{"compound": "Cu2ZnGeTe2Se2", "space_group": "P1, #1", "method": "SevenNet-l3i5 (machine-learned potential)", "Hill shear modulus [GPa]": 19.24, "modulus of elasticity (Hill average) [GPa]": 51.69, "max. Γ phonon freq. (computed cell) [cm⁻¹]": 228.0, "mixing enthalpy with respect to I-4 Cu2ZnGeTe4 and I-4 Cu2ZnGeSe4 [meV atom⁻¹]": 7.742, "ν (Hill average)": 0.344, "polycrystalline longitudinal sound velocity [km/s]": 3.794}
{"compound": "CuAl4", "space_group": "I4/mmm", "method": "PET-OMAD-S (machine-learned potential)", "Hill shear modulus [GPa]": 35.14, "modulus of elasticity (Hill average) [GPa]": 92.48, "elastic stiffness constant C11 [GPa]": 140.5, "elastic stiffness constant C12 [GPa]": 59.44, "elastic stiffness constant C13 [GPa]": 58.62, "elastic stiffness constant C33 [GPa]": 121.0}
{"compound": "CoCu7", "space_group": "Fm-3m, #225", "method": "hybrid DFT (HSE06)", "remark": "not the ground state; doubtful", "Hill shear modulus [GPa]": 56.75, "modulus of elasticity (Hill average) [GPa]": 148.2, "elastic stiffness constant C11 [GPa]": 171.2, "elastic stiffness constant C12 [GPa]": 105.5, "elastic stiffness constant C44 [GPa]": 81.77, "ν (Hill average)": 0.306}
{"compound": "AgInSnTe2Se2", "space_group": "P1, #1", "method": "DFT (PBEsol)", "Hill shear modulus [GPa]": 14.50, "modulus of elasticity (Hill average) [GPa]": 37.15, "max. Γ phonon freq. (computed cell) [cm⁻¹]": 215.7, "mixing enthalpy with respect to I-4 AgInSnTe4 and I-4 AgInSnSe4 [meV atom⁻¹]": 4.393, "ν (Hill average)": 0.281, "polycrystalline longitudinal sound velocity [km/s]": 2.836}
{"compound": "W3VC4", "space_group": "P-6m2, #187", "method": "PET-OMat-S (machine-learned potential)", "Hill shear modulus [GPa]": 230.6, "modulus of elasticity (Hill average) [GPa]": 568.3, "elastic stiffness constant C11 [GPa]": 649.2, "elastic stiffness constant C12 [GPa]": 186.8, "elastic stiffness constant C13 [GPa]": 170.4, "elastic stiffness constant C33 [GPa]": 852.1}
{"compound": "Pb3CaO4", "space_group": "Cmmm, #65", "method": "DFT (r2SCAN)", "Hill shear modulus [GPa]": 47.12, "modulus of elasticity (Hill average) [GPa]": 122.5, "ν (Hill average)": 0.300, "polycrystalline longitudinal sound velocity [km/s]": 4.290, "polycrystalline transverse sound velocity [km/s]": 2.294, "θ_D from elastic constants [K]": 297.7}
{"compound": "Mg5OSe4", "space_group": "I-4m2, #119", "method": "MACE-MPA-0+D3(BJ) (machine-learned potential)", "Hill shear modulus [GPa]": 21.22, "modulus of elasticity (Hill average) [GPa]": 56.25, "elastic stiffness constant C11 [GPa]": 96.83, "elastic stiffness constant C12 [GPa]": 41.08, "elastic stiffness constant C13 [GPa]": 38.39, "elastic stiffness constant C33 [GPa]": 64.72}
{"compound": "ordered Cd0.5Hg0.5S0.25Se0.75", "space_group": "P3m1, #156", "method": "DFT (LDA)", "Hill shear modulus [GPa]": 15.36, "modulus of elasticity (Hill average) [GPa]": 42.43, "elastic stiffness constant C11 [GPa]": 80.58, "elastic stiffness constant C12 [GPa]": 51.86, "elastic stiffness constant C13 [GPa]": 44.40, "elastic stiffness constant C33 [GPa]": 93.14}
{"compound": "CsCaLaI6", "space_group": "P312, #149", "method": "PET-MAD-S 1.6 (machine-learned potential)", "Hill shear modulus [GPa]": 2.93, "modulus of elasticity (Hill average) [GPa]": 7.88, "elastic stiffness constant C11 [GPa]": 16.52, "elastic stiffness constant C12 [GPa]": 9.22, "elastic stiffness constant C13 [GPa]": 6.90, "elastic stiffness constant C33 [GPa]": 7.13}
{"compound": "Pt2Co3Cu3", "space_group": "R-3m, #166", "system": "m/n superlattice, m = 1, n = 1", "method": "EAM (force field)", "Hill shear modulus [GPa]": 52.97, "modulus of elasticity (Hill average) [GPa]": 144.6, "ν (Hill average)": 0.365, "polycrystalline longitudinal sound velocity [km/s]": 4.326, "polycrystalline transverse sound velocity [km/s]": 1.997, "θ_D from elastic constants [K]": 293.9}
{"compound": "Ti6PdSb2", "space_group": "P-62m, #189", "method": "PET-OMAD-S (machine-learned potential)", "Hill shear modulus [GPa]": 51.88, "modulus of elasticity (Hill average) [GPa]": 136.6, "elastic stiffness constant C11 [GPa]": 200.3, "elastic stiffness constant C12 [GPa]": 89.95, "elastic stiffness constant C13 [GPa]": 103.1, "elastic stiffness constant C33 [GPa]": 138.6}
{"compound": "SrTiPt2Al", "space_group": "I-4m2, #119", "method": "PET-MAD-S 1.6 (machine-learned potential)", "Hill shear modulus [GPa]": 36.95, "modulus of elasticity (Hill average) [GPa]": 98.40, "elastic stiffness constant C11 [GPa]": 134.6, "elastic stiffness constant C12 [GPa]": 78.14, "elastic stiffness constant C13 [GPa]": 79.13, "elastic stiffness constant C33 [GPa]": 133.8}